Simulation summary

In3NAsSb in P3m1 (+1% uniaxial strain along [1-100]) was studied in HSE06 hybrid DFT, where its computed band gap equals 0.00 eV.

Within r2SCAN meta-GGA, Ag3 Co1 Zn4 in P4/mmm, No. 123 is found to have a states at the Fermi level per eV per atom of its element (Co 3d) of 0.46, a states at the Fermi level per eV per atom of its element (Ag 4d) of 0.033 and a states at the Fermi level per eV per atom of its element (Zn 3d) of 0.007.

Within r2SCAN meta-GGA, Ge1 Pt8 in I4/mmm, No. 139 is found to have a unscreened plasma energy of free electrons of 5.71 eV, a least unscreened plasma energy over polarisations of 5.56 eV, a plasmonic quality −ε1/ε2 at 633 nm of 0.41, a sunlight absorbed by an opaque piece of 29 %, a daylight through a 10 nm film of 17 % and a width of hyperbolic range of 0.00 eV.

Within r2SCAN+rVV10, Ge1 Te1 Zn1 in P3m1, No. 156 is found to have a density of 6.632 g/cm³, a mean distance to the nearest neighbour of 2.739 Å, a lattice constant a of 3.931 Å, a lattice constant c of 4.969 Å and a mean distance from the Zn site to its 6 nearest neighbours of 2.764 Å.

Ca2 K2 S6 U1 in C2/m, No. 12 was studied in r2SCAN+rVV10, where its distance to the next valence band equals 0.21 eV.

Within HSE06 hybrid DFT, Cd1 Mg1 Se1 Te1 in Cm, No. 8 (4/4 SL) (remark: doubtful: it includes the strain energy of another functional's geometry) is found to have a formation energy of -0.80 eV/atom.

Ga3 In1 P3 Sb1 in R3m, No. 160 (-0.5% (0001) biaxial strain) was studied in SevenNet-0 (machine-learned potential), where its volume equals 24.0 Å³/atom.

Cr1 Nb1 O6 Ra2 in Fm-3m, No. 225 was studied in r2SCAN+U, where its computed band gap equals 2.50 eV.

C<sub>2</sub>H<sub>6</sub>N<sub>10</sub>O<sub>2</sub> in P-1, No. 2 (under an applied pressure of 2 GPa) was studied in rVV10, where its lowest optical phonon at the zone centre (negative if imaginary) equals 69.65 cm⁻¹.

Within r2SCAN meta-GGA, Y3Ir2PdAl3 in P-62m is found to have a width of hyperbolic range of 0.00 eV and a mean interband ε2 from 800 to 2500 nm of 40.

Sc2MgIr4Ga in P4/mmm was studied in PBEsol+SOC, where its plasma energy (a) equals 4.6 eV and its plasma energy (c) equals 4.5 eV.

La2MgSiO6 in R-3 was studied in r2SCANh, where its computed band gap equals 5.30 eV.

Cl2 F5 K3 Zn2 in I4/mmm, No. 139 was studied in r2SCAN meta-GGA, where its hole mass (in the ab plane) equals 3.2 m_e and its hole mass (along c) equals 15 m_e.

Cd substituting for V (site 2 of 2) in V2TiMoS8 in Pmm2 (1 in 4) was studied in PET-OMat-S (machine-learned potential) (remark: doubtful: it includes the strain energy of another functional's geometry), where its substitution energy equals 4.78 eV.

VMoF6 in R-3 (at 600 K) was studied in r2SCAN+U, where its frequency below which heat is carried in 100 nm grains (50%) equals 73 cm-1 and its frequency below which heat is carried in 100 nm grains (90%) equals 270 cm-1.

Within r2SCAN+rVV10, amorphous Si62Ca38 oxide (remark: a learned potential made the glass; this method failed its lab check; its conductivities tend to be low) is found to have a Allen-Feldman thermal conductivity at 300 K of 0.807 W/(m K) and a thermal diffusivity at 300 K of 0.408 mm²/s.

Within DFT (PBEsol), C1 Nb2 in P-3m1, No. 164 (-1.2% [0001] uniaxial strain) is found to have a density of states within about 0.2 eV of the Fermi level of 0.517 states/eV per atom, a mean Fermi velocity of 3.041 10⁵ m/s, an energy relative to the unstrained cell of 2.514 meV/atom and a uniaxial stress, positive in tension of -4.443 GPa.

Bi1 H1 Rb2 Zn1 in P2<sub>1</sub>/m, No. 11 was studied in r2SCAN+rVV10, where its electrons per atom (filled shells, Rb 4p) equals 6.0, its band centre from the valence band top (filled shells, Rb 4p) equals -11.91 eV, its electrons per atom (filled shells, Zn 3d) equals 10, its band centre from the valence band top (filled shells, Zn 3d) equals -6.90 eV, its electrons per atom (filled shells, Bi 6s) equals 1.8 and its band centre from the valence band top (filled shells, Bi 6s) equals -9.79 eV.

The (11-20) facet of NiAs-type CoSb (film thickness 3.8 Å) was studied in HSE06 hybrid DFT, where its density of states within about 0.4 eV of the Fermi level equals 0.410 states/eV per atom, its spin polarisation near the Fermi level equals 40.82 % and its largest spin moment on one atom equals 1.865 μB.

Within PBEsol+SOC, Al1 Ga1 Ir2 in P4/mmm, No. 123 is found to have a plasma energy (a) of 4.4 eV and a plasma energy (c) of 4.1 eV.

As1 Ge1 Mg1 Sb1 in P1, No. 1 was studied in OFR2, where its density of states within about 0.4 eV of the Fermi level equals 0.185 states/eV per atom.

C1 Mg2 Y4 in Cmmm, No. 65 was studied in r2SCAN meta-GGA, where its unscreened plasma energy of free electrons equals 1.15 eV, its least unscreened plasma energy over polarisations equals 1.03 eV, its lowest plasmon equals 12.35 eV, its sunlight absorbed by an opaque piece equals 48 %, its daylight through a 10 nm film equals 32 % and its width of hyperbolic range equals 0.00 eV.

Within r2SCAN with HSE06 band edges, the Va<sub>Mg</sub> defect in chalcopyrite MgGeP<sub>2</sub> is found to have a transition level above valence band (+4/+3) of 0.01 eV, a transition level below conduction band (+4/+3) of 2.10 eV, a transition level above valence band (+3/+2) of 0.06 eV, a transition level below conduction band (+3/+2) of 2.05 eV, a transition level above valence band (-1/-2) of 0.96 eV and a transition level below conduction band (-1/-2) of 1.14 eV.

O2 S1 in P2<sub>1</sub>2<sub>1</sub>2<sub>1</sub>, No. 19 (+3% [001]/[010] shear strain) was studied in HSE06+BSE, where its binding energy of the lowest direct exciton equals 3.628 eV and its energy of the lowest bright exciton equals 3.302 eV.

Within r2SCAN meta-GGA, V6NiAu in Pm-3 is found to have a states at the Fermi level per eV per atom of its element (V 3d) of 1.08, a states at the Fermi level per eV per atom of its element (Ni 3d) of 0.60 and a states at the Fermi level per eV per atom of its element (Au 5d) of 0.17.

Within HSE06 hybrid DFT, Nb on Hf's site in 1T-HfS2 in P-3m1 is found to have a zero phonon line (hole capture at charge 0) of 0.96 eV, a relaxation energy (hole capture at charge 0) of 0.34 eV, a mean phonon energy (hole capture at charge 0) of 35 meV, a lower bound on the Huang Rhys factor (hole capture at charge 0) of 9.7, a classical barrier to nonradiative capture (hole capture at charge 0) of 0.28 eV and an emission peak if radiative (hole capture at charge 0) of 0.62 eV.

Within HSE06+SOC, Ag1 Cd2 Ga1 O4 in I-42m, No. 121 is found to have a undoped conductivity over relaxation time (600 K) of 0.00045 ×10¹⁸ per Ω m s and a undoped conductivity over relaxation time (900 K) of 0.024 ×10¹⁸ per Ω m s.

Within r2SCAN+rVV10, Sb1 Se7 Sn5 in Cmcm, No. 63 is found to have a resistivity times mean free path along worst axis of 53.7 ×10⁻¹⁶ Ω m².

As2 Cs2 In2 O7 in Imm2, No. 44 was studied in r2SCAN meta-GGA, where its energy above hull equals 70 meV/atom, its cohesive energy equals 4.08 eV/atom and its density equals 4.24 g/cm³.

S2 Se3 Y6 Zn1 in C2/m, No. 12 was studied in HSE06 hybrid DFT, where its computed band gap equals 0.00 eV.

Ca3RhAl3Si2 in P-62m was studied in r2SCAN meta-GGA, where its field gradient Vzz (Al) equals -1.65 ×10²¹ V/m², its field gradient's asymmetry (Al) equals 0.45, its quadrupole coupling size (Al) equals 5.84 MHz, its highest NQR line (Al) equals 1.69 MHz, its field gradient Vzz (Si) equals -4.80 ×10²¹ V/m² and its field gradient's asymmetry (Si) equals 0.00.

Bi2 O5 Sr2 in Pnma, No. 62 was studied in LAK, where its computed least direct gap equals 2.70 eV.